DFT results

DFT (r2SCAN) run on Sr2PbO4-type Cd2SnO4 finished: magnetic moment = 0.00 μB/formula unit
DFT (r2SCAN) run on RbCaBr3 (#62) finished: magnetic moment = 0.00 μB/formula unit